Crystal; Symmetry; Case; Theory; Remark; Result
ordered Mg0.5Cd0.5Se0.25Te0.75; Amm2; -; HSE; -; calculated band gap 2.04 eV
Cd4SSe2Te; P4/mmm; -; LDA; -; density of states within about 0.2 eV of the Fermi level 0.272 states/eV per atom
SnIn3La8; Pmmn; -; r²SCAN; -; net spin moment (with spin-orbit coupling) 4.60 μB per formula unit
TiGeVO6; P42nm; -; r2SCAN+U; -; net moment 0.00 μB/atom
C6H6O6U; Pnnm; -; r2SCAN+rVV10 shifted to the HSE06 gap; -; "onset of direct absorption at 1 per μm 4.01 eV; calculated onset above band gap 0.00 eV; onset of direct absorption at 10 per μm 4.66 eV; direct absorption at 589 nm 0.00 per μm; efficiency of an ideal solar cell 0.5 μm thick by direct absorption 0.0 %"
YAgF4; P4/mmm; -; HSE; -; volume 14.5 Å³/atom
InMnMgO4; P4122; -; r2SCAN+U; -; energy of formation -2.26 eV/atom
gallium arsenate; I-4; -; GGA-PBEsol; -; "lowest optical phonon at the zone centre (negative if imaginary) 131.7 cm⁻¹; mean electronic relative permittivity 2.789; mean lattice thermal conductivity at 300 K 5.639 W/(m K); lattice thermal conductivity across the c axis at 300 K 6.339 W/(m K); lattice thermal conductivity along the c axis at 300 K 4.240 W/(m K); mean lattice thermal conductivity at 300 K with a single isotope of each element 5.650 W/(m K)"
ScZr2Ni2; C2/m; -; r²SCAN; -; "interband ε2 (0.5 eV) 82; interband ε2 (0.75 eV) 54; interband ε2 (1 eV) 41; interband ε2 (1.25 eV) 28; interband ε2 (1.5 eV) 25; interband ε2 (2 eV) 19"
CdAlCl4; P-1; -; SevenNet-l3i5+D3(BJ) (machine-learned potential); -; volume 28.3 Å³/atom
ilmenite magnesium titanate; -; -; GGA-PBEsol; -; "shear modulus (Hill average) 88.80 GPa; Young's modulus (Hill average) 227.4 GPa; elastic constant C11 328.9 GPa; elastic constant C12 143.3 GPa; elastic constant C13 90.83 GPa; elastic constant C33 267.3 GPa"
Ga2ZnTe3S; P1; -; r2SCAN+rVV10; -; "calculated least direct gap 1.65 eV; calculated band gap with spin-orbit coupling 1.26 eV"
FeLi5Br8; Cmmm; -; r2SCAN+U; -; "nearest neighbours (Fe–Br) 2.57 Å; nearest neighbours (Li–Br) 2.65 Å"
GeSb2Te4; R3m; As on Ge's site, in the growth that favours it most; r2SCAN+rVV10 with HSE06 band edges; further charges may be stable; "formation energy with Fermi level at valence band top (charge +1) 0.46 eV; formation energy with Fermi level at valence band top (charge 0) 0.86 eV"
TcK2I4Br2; C2/m; -; r2SCAN+rVV10; -; "electron density of states mass 3.6 m_e; effective density of conduction states at 300 K 1.7e+20 per cm³; distance to the next conduction band of its spin 0.01 eV; hole mass 0.93 m_e; hole density of states mass 1.4 m_e; effective density of valence states at 300 K 4e+19 per cm³"
In2Pd6Sr3; Im-3m; -; r²SCAN; -; "absorption of a small sphere in water (400 to 700 nm) 25 μm²/μm³; absorption of a small sphere in water (700 to 1350 nm) 6.9 μm²/μm³"